First-principles data

formula, symmetry, method, shear modulus [GPa], elastic modulus [GPa]
Nb2Cr2C3, No. 12, r²SCAN, 152, 373